compound; symmetry; method; theoretical band gap [eV]
Cl6MgNaPu; P-31c; HSE; 3.6
H3K8O; R-3m; r2SCAN+rVV10; 0.0
thallium aluminum molybdate; P-3m1; r²SCAN; 4.3
MgPd2; Pnma; r2SCAN+SOC; 0.0